DFT results

HSE06 run on monoclinic zirconium oxide (P2₁/c), Ce atom occupying a Zr lattice site (Ce_Zr) (remark: further charges may be stable) finished: emission linewidth at room temperature for hole capture by the -1 charge state = 0.68 eV
r2SCAN+rVV10 run on Cs5SnBi2P (P21/c) finished: magnetization M = 0.00 μB per atom
HSE06 run on ErK₂NdTe₄ (P2/m) (remark: 4f levels left out) finished: theoretical minimum direct band gap = 1.86 eV, theoretical band gap with SOC = 1.56 eV, theoretical min. direct gap (incl. SOC) = 1.56 eV
r2SCAN run on AgCaPdY (F4̄3m) finished: small-sphere absorption in water over the 400–700 nm range = 36 μm²/μm³, small-sphere absorption in water over the 700–1350 nm range = 8.4 μm²/μm³